Computed values

r²SCAN predicts that BaSr12 (I4/m) has a resistivity times mean free path along worst axis of 35.0 ×10⁻¹⁶ Ω m² and a spin polarisation of current of 21 %.
r²SCAN gives SrCuMnSe3 (Cmcm) a resistivity times mean free path along worst axis of 50.6 ×10⁻¹⁶ Ω m² and a spin polarisation of current of 94 %.
r²SCAN predicts that monoclinic ordered Sc3AsSe0.5S1.5 (C2/m) has a resistivity times mean free path along worst axis of 20.5 ×10⁻¹⁶ Ω m².
r²SCAN gives Nb4V2Si5 (Ibam) a resistivity times mean free path along worst axis of 29.4 ×10⁻¹⁶ Ω m².
r²SCAN gives monoclinic Zr2V3Ge4 (P2_1/c) a resistivity times mean free path along worst axis of 22.7 ×10⁻¹⁶ Ω m² and a spin polarisation of current of 10 %.
r2SCAN+rVV10 gives orthorhombic LaInSnBi (Pmmm) a resistivity times mean free path along worst axis of 17.1 ×10⁻¹⁶ Ω m².
r²SCAN gives Ca2Ag3AuAl4 (P-4m2) a resistivity times mean free path along worst axis of 22.6 ×10⁻¹⁶ Ω m².
r2SCAN+rVV10 predicts that tetragonal Ba2MgPd4Bi3 (P-4m2) has a resistivity times mean free path along worst axis of 47.8 ×10⁻¹⁶ Ω m².